With r2SCAN meta-GGA, we obtain for GaAgIrLa2 [P2_1/m, no. 11] an E_above_hull of 75 meV atom⁻¹, an E_coh per atom of 4.74 eV/atom, a N(EF) of 0.72 per eV per atom, an unrenormalized Sommerfeld coefficient γ0 of 8.55 mJ/(mol K²), a D_calc of 8.67 g/cm^3 and a ΔEf with SOC of -0.592 eV/atom.